DFT results

crystal	space group	method	result
UGe₃	Pm3̄m	PBEsol	unit cell volume (Z = 1) 71.08 Å³
InGaAlSb3	Imm2	r²SCAN	volume of the unit cell 372.9 Å³; number of formula units Z 2
AgInSe2	Pna21	PBEsol	unit cell volume 436.8 Å³; number of atoms in the cell 16
NbFeAs	Pnma	r²SCAN+rVV10	cell volume (12 atoms) 170.2 Å³; volume per atom 14.18 Å³